DFT results

## V3NbTa (space group Cm, no. 8), 3 GPa
DFT (r2SCAN) results
lowest Γ-point phonon frequency excluding acoustic modes (imaginary reported as negative): 132.4 1/cm

## Ni5Sc (space group F-43m, no. 216), biaxially strained by +1.6% in the (111) plane
DFT (PBEsol) results
lowest Γ-point phonon frequency excluding acoustic modes (imaginary reported as negative): 94.19 1/cm